## RbAg2PSeS3 [Cm]
DFT-r2SCAN results
electric field gradient V$_{zz}$ at P: -0.46 ×10²¹ V/m²
(V$_{xx}$ − V$_{yy}$)/V$_{zz}$ at the P site: 0.94
electric field gradient V$_{zz}$ at Se: 43.6 ×10²¹ V/m²
(V$_{xx}$ − V$_{yy}$)/V$_{zz}$ at the Se site: 0.55

## Co8Pt [I4/mmm]
r2SCAN+DMFT at 600 K with a fixed double counting results
relative change in resistivity for a tenfold reduction in the assumed scattering rate: 46 %